Simulation summary

r2SCAN+rVV10 gives PbBi6Te10 [R-3m] a bulk modulus B0 of 31 GPa.

DFT-r2SCAN gives TiNb6Rh2 [C2/m, monoclinic] a bulk modulus B0 of 194 GPa.